Computed values

With r2SCAN+rVV10 and r2SCAN, we obtain for In2Te3 (Cc) (remark: signs depend on the cell's orientation) a piezoelectric constant e$_{11}$ of 0.10 C m⁻², a piezoelectric constant e$_{12}$ of 0.05 C m⁻², a piezoelectric constant e$_{13}$ of 0.03 C m⁻², a piezoelectric constant e$_{15}$ of 0.15 C m⁻², a piezoelectric constant e$_{24}$ of 0.17 C m⁻² and a piezoelectric constant e$_{26}$ of 0.01 C m⁻². With DFT-r2SCAN, we obtain for trigonal Pd$_{2}$Au$_{3}$ (P-3m1) a D$_{calc}$ of 16.20 g/cm^3, an E$_{hull}$ (compound itself excluded from the hull) of 47 meV/atom, an atomisation energy per atom of 3.75 eV per atom and a DOS(E$_{F}$) of 0.48 per eV per atom. Calculations on tetragonal Fe$_{2}$Rh$_{3}$Zn (P4/mmm) with DFT-r2SCAN yield a net magnetic moment μ of 1.54 μB/atom. Calculations on GdFeSi (P4/nmm) with DFT-r2SCAN (remark: metallic, and in good metals electrons carry most of the heat) yield a B/G of 1.61, a speed of sound (longitudinal) of 4.59 km/s, a transverse sound velocity of 2.68 km/s, a mean sound velocity v$_{m}$ of 2.97 km/s, a T$_{Debye}$ of 334 K and a minimum lattice thermal conductivity κ$_{min}$ of 0.79 W/(m·K). Calculations on tetragonal CuIn$_{2}$AsTe$_{2}$ (I-4m2) with r2SCAN+rVV10 yield a D$_{calc}$ of 5.90 g/cm^3, an E$_{hull}$ (compound itself excluded from the hull) of 2 meV/atom and an atomisation energy per atom of 3.25 eV per atom. With DFT-r2SCAN, we obtain for tetragonal YSc$_{2}$Ag$_{3}$ (P4/mmm) an imaginary part of the interband dielectric function at 3 eV of 6.9 and an imaginary part of the interband dielectric function at 5 eV of 5.4. With DFT-r2SCAN, we obtain for PrRu3B2 (P6/mmm) an intraband plasma frequency of 4.42 eV, a root-mean-square Fermi velocity of 4.12 ×10⁵ m/s, a bulk resistivity × electron mean free path of 11.3 ×10⁻¹⁶ Ω m², a lowest plasma frequency ω$_{p}$ of 4.09 eV, a largest principal plasma frequency of 5.01 eV and a ρ × λ (best axis) of 9.60 ×10⁻¹⁶ Ω m². Calculations on Tl2PuSnS4 (P2/m) with r2SCAN+rVV10 yield a mean Bader atomic volume of thallium of 29.9 Å³, a mean Bader atomic volume of plutonium of 19.5 Å³, a mean Bader atomic volume of tin of 20.8 Å³ and a mean Bader atomic volume of sulfur of 27.5 Å³. Calculations on triclinic In$_{8}$Ga$_{7}$MoF$_{32}$ (P-1) with DFT-HSE06 yield a calculated bandgap of 3.05 eV. With r2SCAN+rVV10, we obtain for monoclinic Sb$_{5}$Se$_{5}$S$_{2}$ (C2/m) (remark: elastically unstable) a 46 component of the elastic stiffness tensor in Voigt notation of -7.8 GPa. With DFT-HSE06, we obtain for tetragonal Cd$_{2}$Hg$_{3}$Te$_{5}$ (I-4m2) a calculated bandgap of 0.47 eV. Calculations on amorphous Si47Ta33Sc20 oxide with a learned potential yield a mass density ρ$_{m}$ of 4.231 g/cm^3, an atomic density of 67.929 atoms/nm³ and an average cation coordination of 4.778. Calculations on ScPtNi2 (P4/mmm) (at 10 GPa) with MACE-MPA-0 (machine-learned potential) yield a minimum optical phonon frequency ω$_{min}$ at the Γ point (imaginary modes negative) of 141.9 cm⁻¹. With DFT-r2SCAN, we obtain for tetragonal Sc$_{4}$HfAg$_{3}$ (P4/mmm) a mean Bader atomic volume of scandium of 12.7 Å³, a mean Bader atomic volume of hafnium of 32.8 Å³ and a mean Bader atomic volume of silver of 27.4 Å³. Calculations on AgScGeO4 (I-4) with DFT-r2SCAN yield a minimum optical phonon frequency ω$_{min}$ at the Γ point (imaginary modes negative) of 61.97 cm⁻¹, a mean electronic dielectric constant ε$_{∞}$ of 3.251, an isotropically averaged refractive index n(λ → ∞) of 1.803 and a birefringence n$_{∥}$ − n$_{⊥}$ relative to the optic axis of -0.032. With r2SCAN+rVV10 with HSE06 band edges, we obtain for the Li2Se (110)/Cu2ZnGeS4 (110) interface a valence band offset (film relative to the substrate) of -0.34 eV and a conduction band offset (film relative to the substrate) of 1.67 eV. Calculations on the (101) facet of tetragonal Nb$_{2}$RuPtSn$_{2}$ (I-42d) (outermost layer half a plane of Pt, subsurface NbSn and Pt and, on the other side, outermost layer half a plane of Pt, subsurface NbSn and Ru) with DFT-r2SCAN yield a surface energy averaged over both terminations of 2.19 J m-2 and a mean surface stress (f$_{xx}$ + f$_{yy}$)/2 (tension positive) of 1.8 N/m. Calculations on p-type carriers in monoclinic CaP$_{7}$ (P2$_{1}$/c) with r2SCAN + spin-orbit coupling (remark: The undoped crystal's own electrons and holes change the coefficient by 10 μV/K or more up to 10¹⁸ per cm³ at 900 K, and the second set's often at heavier doping and lower temperature too. Those values hang on the gap, and on giving electrons and holes the same relaxation time. r2SCAN usually makes a gap too narrow. HSE06 gives these bands a gap of 1.62 eV) yield a highest power factor normalised by the relaxation time at room temperature of 8.7 ×10¹⁰ W/(m K² s), a highest power factor normalised by the relaxation time at 600 K of 18 ×10¹⁰ W/(m K² s) and a highest power factor normalised by the relaxation time at 900 K of 23 ×10¹⁰ W/(m K² s). With DFT-r2SCAN, we obtain for cubic Mo$_{6}$GaGe (Pm-3) an ε$_{1}$ at 633 nm of 6.2 and an imaginary dielectric function ε$_{2}$(633 nm) of 33. With SCAN, we obtain for orthorhombic CsB$_{3}$O$_{5}$ (P2$_{1}$2$_{1}$2$_{1}$) an enthalpy of formation of -2.62 eV per atom. Calculations on a N$_{\mathrm{O}}$ center in tetragonal CaGeO$_{3}$ (I4$_{1}$/a) (frac. coords [0.14, 0.47, 0.56], Wyckoff symbol 16f) with r2SCAN with HSE06 band edges (remark: further charges may be stable) yield a N$_{unpaired}$ (q = 0) of 1 and a N$_{unpaired}$ (q = -1) of 0.00. With HSE06 + spin-orbit coupling, we obtain for Si0.53125Ge0.46875/Si0.9375Sn0.0625 on Si(001) a conduction band offset (second layer relative to the first layer) of -0.187 eV, a valence band offset (first layer relative to the second layer) of 0.233 eV, a calculated band gap E$_{g}$ of the first layer of 0.799 eV and a calculated band gap E$_{g}$ of the second layer of 0.846 eV. Calculations on orthorhombic K$_{2}$Al$_{2}$Si$_{3}$O$_{10}$ (Fdd2) with DFT-r2SCAN yield a 44 component of the elastic stiffness tensor in Voigt notation of 18.0 GPa, a 55 component of the elastic stiffness tensor in Voigt notation of 16.4 GPa and a 66 component of the elastic stiffness tensor in Voigt notation of 36.4 GPa. Calculations on the (102) facet of tetragonal EuCuOSe (P4/nmm) (outermost layer CuO, subsurface Se) with DFT-r2SCAN yield a direction-averaged surface stress (tensile positive) of 0.9 N/m. Calculations on R3m Sb2TeSe2(0001) on P63mc CdSe(10-10) with r2SCAN+rVV10 with HSE06 band edges yield a valence band offset (film relative to the substrate) of 0.714 eV. With DFT-r2SCAN, we obtain for monoclinic La$_{3}$Au$_{4}$Ga$_{2}$ (C2/m) a La 5d contribution to N(E$_{F}$) in states per eV per La atom of 0.86, a La 4f contribution to N(E$_{F}$) in states per eV per La atom of 0.15, an Au 5d contribution to N(E$_{F}$) in states per eV per Au atom of 0.084, a Ga 4s contribution to N(E$_{F}$) in states per eV per Ga atom of 0.043 and a Ga 4p contribution to N(E$_{F}$) in states per eV per Ga atom of 1.01. With r2SCAN+rVV10, we obtain for triclinic WSe$_{5}$ (P1) a D$_{calc}$ of 6.66 g/cm^3, an E$_{hull}$ (compound itself excluded from the hull) of 38 meV/atom and an atomisation energy per atom of 3.92 eV per atom. Calculations on Au substituting for Si (site 3 of 3) in Mg9Si5 (P63/m) (1 in 10) with r2SCAN+rVV10 yield a DOS near E$_{F}$ (about ±0.4 eV) of 0.224 states/eV per atom. With r2SCAN+rVV10, we obtain for rhombohedral Rb$_{3}$LaCl$_{6}$ (R-3) an energy spacing of the two uppermost valence bands of 0.00 eV. With rev-vdW-DF2, we obtain for monoclinic PtSi$_{2}$O$_{4}$ (P2$_{1}$/c) a calculated bandgap of 0.76 eV. Calculations on monoclinic Ag$_{3}$In$_{2}$Sn$_{2}$ (C2/m) with DFT-r2SCAN yield a ρ × λ (worst axis) of 17.7 ×10⁻¹⁶ Ω m². Calculations on tetragonal Pt$_{12}$AuSb$_{3}$ (P4/mmm) with DFT-r2SCAN yield a small-sphere absorption in water over the 400–700 nm range of 9.6 μm²/μm³ and a small-sphere absorption in water over the 700–1350 nm range of 2.9 μm²/μm³.